DFT results

## Ni<sub>2</sub>Y<sub>3</sub>Si<sub>4</sub> [C2/m]
r2SCAN results
reflectivity (450 nm): 35 %
reflectivity (550 nm): 38 %
reflectivity (633 nm): 47 %
reflectivity (650 nm): 49 %

## In<sub>3</sub>PdBa [I4mm]
r2SCAN results
reflectivity (450 nm): 45 %
reflectivity (550 nm): 58 %
reflectivity (633 nm): 69 %
reflectivity (650 nm): 69 %

## Cu3SnS4 [I-42m]
r2SCAN results
reflectivity (450 nm): 21 %
reflectivity (550 nm): 22 %
reflectivity (633 nm): 23 %
reflectivity (650 nm): 23 %

## Ga<sub>2</sub>PdLa<sub>2</sub> [C2/m]
r2SCAN results
reflectivity (450 nm): 46 %
reflectivity (550 nm): 50 %
reflectivity (633 nm): 51 %
reflectivity (650 nm): 53 %

## AlNi<sub>5</sub>As<sub>2</sub> [Immm]
r2SCAN results
reflectivity (450 nm): 44 %
reflectivity (550 nm): 54 %
reflectivity (633 nm): 63 %
reflectivity (650 nm): 63 %

## BaSrZnGa [R3m]
r²SCAN+rVV10 results
reflectivity (450 nm): 43 %
reflectivity (550 nm): 56 %
reflectivity (633 nm): 58 %
reflectivity (650 nm): 58 %

## Ir<sub>2</sub>RhNiCo<sub>4</sub> [P4/mmm]
r2SCAN results
reflectivity (450 nm): 62 %
reflectivity (550 nm): 64 %
reflectivity (633 nm): 67 %
reflectivity (650 nm): 68 %

## Mn<sub>2</sub>PrSi<sub>2</sub> [I4/mmm]
r2SCAN results
reflectivity (450 nm): 46 %
reflectivity (550 nm): 51 %
reflectivity (633 nm): 45 %
reflectivity (650 nm): 45 %